DFT results

crystal; symmetry; case; functional; result
Ta2V0.25Co0.75O6; P4_2/mnm; random solid solution; r²SCAN+U; "energy of mixing 0.1 meV atom⁻¹; enthalpic interaction parameter 0.003 eV per shared site; net spin moment m_s 0.00 Bohr magnetons per atom; mass density 8.25 g/cm^3; excess volume over the linear Vegard interpolation between end members 0.0 %"
Sc0.233Hf0.767Ru; Pm-3m; random alloy; r²SCAN; "energy of mixing -48.0 meV atom⁻¹; enthalpic interaction parameter -0.537 eV per shared site; mass density 12.33 g/cm^3; excess volume over the linear Vegard interpolation between end members 0.0 %"
Cu2ZnSi0.5Ge0.5Te4; I-42m; random solid solution; r²SCAN+rVV10; "energy of mixing 0.3 meV atom⁻¹; enthalpic interaction parameter 0.010 eV per shared site; mass density 5.91 g/cm^3; excess volume over the linear Vegard interpolation between end members 0.0 %"
ScxY1−xVO4 (x = 0.75); I4_1/amd; random solid solution; r²SCAN; "energy of mixing 5.8 meV atom⁻¹; enthalpic interaction parameter 0.186 eV per shared site; mass density 3.90 g/cm^3; excess volume over the linear Vegard interpolation between end members 0.1 %"
(LaxGd1−x)2O3 (x = 0.625); Ia-3; random solid solution; r²SCAN; "energy of mixing 12.3 meV atom⁻¹; enthalpic interaction parameter 0.131 eV per shared site; mass density 6.49 g/cm^3; excess volume over the linear Vegard interpolation between end members -0.1 %"
Cu0.75Ag0.25GaTe2; I-42d; random alloy; r²SCAN+rVV10; "energy of mixing 4.7 meV atom⁻¹; enthalpic interaction parameter 0.100 eV per shared site; mass density 5.99 g/cm^3; excess volume over the linear Vegard interpolation between end members 0.0 %"
ZrxW1−xS2 (x = 0.857); P-3m1; random solid solution; r²SCAN+rVV10; "energy of mixing 29.2 meV atom⁻¹; enthalpic interaction parameter 0.716 eV per shared site; net spin moment m_s 0.03 Bohr magnetons per atom; mass density 4.21 g/cm^3; excess volume over the linear Vegard interpolation between end members 0.2 %"
CaAgxPt1−xSb (x = 0.25); Pnma; random solid solution; r²SCAN; "energy of mixing 29.6 meV atom⁻¹; enthalpic interaction parameter 0.473 eV per shared site; net spin moment m_s 0.00 Bohr magnetons per atom; mass density 8.10 g/cm^3; excess volume over the linear Vegard interpolation between end members -0.3 %"
Bi2Te2Se0.267S0.733; R-3m; random solid solution; r²SCAN+rVV10; "energy of mixing 1.5 meV atom⁻¹; enthalpic interaction parameter 0.039 eV per shared site; mass density 7.41 g/cm^3; excess volume over the linear Vegard interpolation between end members -0.1 %"
Nb3Te0.5Sb0.5; Pm-3n; random solid solution; r²SCAN; "energy of mixing -10.6 meV atom⁻¹; enthalpic interaction parameter -0.169 eV per shared site; mass density 9.14 g/cm^3; excess volume over the linear Vegard interpolation between end members -0.2 %"
CoxNi1−xSi (x = 0.75); P2_13; random solid solution; r²SCAN; "energy of mixing -13.3 meV atom⁻¹; enthalpic interaction parameter -0.142 eV per shared site; mass density 6.78 g/cm^3; excess volume over the linear Vegard interpolation between end members -0.3 %"
Bi2Fe0.5Al3.5O9; Pbam; random solid solution; r²SCAN+U; "energy of mixing 5.5 meV atom⁻¹; enthalpic interaction parameter 0.188 eV per shared site; net spin moment m_s 0.00 Bohr magnetons per atom; mass density 6.23 g/cm^3; excess volume over the linear Vegard interpolation between end members 0.0 %"